DFT results

- LiZnSb in F-43m: r²SCANh unit cell volume (12 atoms) 255.1 Å³
- Mg2Li2SbP in P4mm, No. 99: PET-OMat-S (machine-learned potential) unit-cell volume (6 atoms) 129.8 Å³
- AlTlO3 in Pnma, No. 62: r2SCAN unit cell volume (20 atoms) 206.8 Å³
- Nb2FeSr3O9 in P-3m1, No. 164: PBEsol cell volume 190.0 Å³, number of formula units Z 1